Calculated properties

r²SCAN+U predicts that Y2MgMnO6 (C2/m) has a Curie–Weiss temperature of -6.8 K. r²SCAN+U gives Ba4MnSn3O12 (Im-3m) a Curie–Weiss temperature of 1.1 K. r²SCAN+U predicts that CaMn3(CO3)4 (R32) has a Curie–Weiss temperature of -17 K. r²SCAN+U gives FeScTeO6 (P42nm) a Curie–Weiss temperature of -51 K. r²SCAN+U+rVV10 gives K3Mo2Cl9 (P63/m) a Curie–Weiss temperature of -391 K. r²SCAN+U gives Sr2MnPdO6 (R-3m) a Curie–Weiss temperature of -20 K. r²SCAN+U predicts that MnZrNbO6 (P42nm) has a Curie–Weiss temperature of -30 K. r2SCAN meta-GGA gives YMn2Si (R3m) a Curie–Weiss temperature of -2150 K and a bandwidth of the spin-wave dispersion of 346 meV. r2SCAN meta-GGA gives AgZn(SO4)2 (C2/m) a Curie–Weiss temperature of -103 K. r²SCAN+rVV10 gives C7H7CuNO6 (C2/c) a Curie–Weiss temperature of -4.1 K.